According to PET-MAD-S 1.6 (machine-learned potential), ordered CsCl0.5Br0.5 (P4/mmm) has a unit cell volume of 151.2 Å³, a number of atoms in the cell of 4 and a volume per atom of 37.79 Å³.
According to r²SCAN, Li3BaMnN3 (R-3) has a volume of the conventional unit cell (hexagonal axes) of 606.7 Å³, a number of formula units Z of 6 and a volume per atom of 12.64 Å³.
At the r2SCAN+U+rVV10 level, TiCO3 (P-1) shows a cell volume V of 470.0 Å³ and a number of formula units Z of 8.
According to r²SCAN, the Mo-V compound Mo5V (C2/m) has a unit cell volume of 183.3 Å³ and a number of atoms in the cell of 12.